We ran DFT (r2SCAN) on Sc6Se3Si2Te in C2/m, #12 and found that its absorption cross section per unit volume of a small sphere in water from 400 to 700 nm is 17 μm²/μm³ and its absorption cross section per unit volume of a small sphere in water from 700 to 1350 nm is 7.4 μm²/μm³. We ran DFT (r2SCAN) on the dysprosium nickel phosphide DyNi2P2 in I4/mmm, #139 and found that its CIE 1976 lightness is 72, its CIELAB red-green coordinate a* is 2, its b* value is 1 and its chroma C* is 2.